Calculated properties

When Pd5RhMg6 (Cmmm) is calculated with r2SCAN, the average volume per atom is 15.4 Å^3/atom.